DFT results

Task: estimate the r2SCAN+rVV10 result for cubic germanium(110) on top of cubic cadmium sulfide (110).
Answer: interface separation work (W_sep) 1.48 J/m^2, closest approach of atoms across the junction 2.35 angstrom and interface dipole potential step -0.03 eV

Q: What does r2SCAN give for Y6FeGe2 in P-62m?
A: The spontaneous magnetization is 0.049 T and the spin polarization at the Fermi level is 49 %.

Q: What does r2SCAN+DMFT at 600 K give for tetragonal ruthenium oxide (RuO2) in I4/m (double counting: following, bands: r2scan, kelvin: 600)?
A: The spectral weight on magnetic ions normalised to the total at the poorer edge of the DMFT energy gap, assigned 0 if there is no gap or a broad band sets it is 0.00 %.

Q: What does r2SCAN+U give for monoclinic lithium manganese chloride (Li2MnCl6) in P21/c?
A: The electric field gradient Vzz at Li is 0.081 ×10²¹ V/m², the asymmetry parameter η of the Li EFG tensor is 0.79, the absolute value of eQV_zz/h at the lithium nucleus is 0.078 MHz, the highest pure quadrupole resonance frequency of lithium is 0.043 MHz, the electric field gradient Vzz at Mn is -2.01 ×10²¹ V/m² and the asymmetry parameter η of the Mn EFG tensor is 0.54.